DFT results

Task: estimate the r²SCAN result for BaRhNiGa₂ [No. 119].
Answer: conventional cell volume (10 atoms) 206.9 Å³ and volume per atom 20.69 Å³